crystal	symmetry	system	observed	functional	remark	result
Cs1 Hg2 I5	P2_1/m	-	-	G₀W₀@r2SCAN (with r2SCAN's spin-orbit coupling added)	-	minimum vertical band gap from one-shot GW with spin-orbit coupling 2.80 eV; calculated E_g,dir − E_g (G0W0+SOC) 0.00 eV
Al1 Ga4 In2 Sb7	R3m	-	-	r²SCAN	-	ΔE_f -0.22 eV/atom
Ga2 Se1 Si1	I-42d	interstitial Se	-	r2SCAN with HSE06 band edges	further charges may be stable	zero-phonon line (ZPL) for hole capture at q = -2 1.38 eV; Franck–Condon shift for hole capture at charge -2 0.67 eV; luminescence peak if a centre of charge -2 captures a hole radiatively 0.71 eV; photoluminescence linewidth at room temperature for recombination of a valence-band hole with the defect in charge state -2 0.44 eV
Ag1 Ga1 S4 Zn2	I-42m	-	-	GGA-PBEsol	-	average volume per atom 20.1 Å³ per atom
Ag3 K2 Rb1 Sb2	R-3m	Zn substitutional on Ag, substituted fraction x = 1/12	-	HSE	-	calculated largest eigenvalue gap in the neighborhood of the Fermi level 1.597 eV; calculated occupied-unoccupied gap 0.000 eV
Mn1 Ru1 Si2	Pmma	-	-	r²SCAN	-	free-carrier plasma energy without interband screening 5.26 eV; smallest eigenvalue of the unscreened plasma frequency tensor 4.19 eV; energy of the lowest plasmon mode 23.85 eV; solar absorptance α_s (opaque) 46 %; T_lum (film thickness 10 nm) 29 %; width of the hyperbolic frequency range 0.00 eV
Au2 Co3 Ru4	Fmm2	-	-	LDA	not the ground state	magnetization M 0.22 μ_B/atom
Ca1 Cu1 Nb1 O6 Ti1	R3	-	-	HSE	without LO-TO splitting	top zone-centre optical mode 870 cm-1
kremersite ((NH4)2FeCl5·H2O)	-	-	density 1.99 g/cm³ (orthorhombic)	r2SCAN+U+rVV10	-	energy above the convex hull 0.0 meV/atom; ρ_calc 2.10 g cm⁻³
double perovskite tricalcium tungstate (001) with a cubic SiGe(110) overlayer, lattice match 2	-	-	-	r2SCAN+rVV10	-	work per unit area to separate the interface into two free surfaces 1.60 J/m²; shortest distance across the interface 1.68 Å; dipole potential step across the interface 2.81 eV
Cs1 O8 Se2 Tl1	R-3	-	-	r²SCAN	-	hole effective mass m_h* in the (001) plane 5.9 m₀; effective mass of holes in the c direction 4.8 m₀
Cl2 Pa1 Se1	P2_1/m	-	-	r2SCAN+rVV10	-	ΔE_f -1.95 eV/atom
ε-Ti2N	P4_2/mnm	uniaxial strain ∥ [110]: +0.75%	unstrained Ti2N (P42/mnm): density 4.91 g/cm³ (X-ray density); unstrained Ti2N (rutile, P42/mnm): a = 4.945, c = 3.034 Å	r²SCAN	-	lattice constant a 4.950 Å; lattice parameter c 3.019 Å; ρ_calc 4.927 g cm⁻³; mean nearest-neighbour (NN) spacing 2.072 Å; shortest Ti–X distance (X in the first shell) 2.068 Å; distance from titanium to the furthest atom in its first coordination sphere 2.088 Å
TiV2Sn	Ama2	119Sn Mössbauer spectrum	-	r²SCAN	-	Sn Mössbauer shift δ (w.r.t. CaSnO3 or SnO2) 1.45 mm/s; Sn quadrupole splitting -0.14 mm/s; electric field gradient V_zz at Sn 1.53 ×10²¹ V/m²; EFG asymmetry parameter η at the Sn site 0.78
B2 Mn3 O6 (011)	Pnnm	O termination above MnO	-	r2SCAN+U	-	surface energy σ 0.63 J/m²
Hf1 Sc2 Zr6	C2/m	-	-	r²SCAN	-	ΔE_f 0.04 eV/atom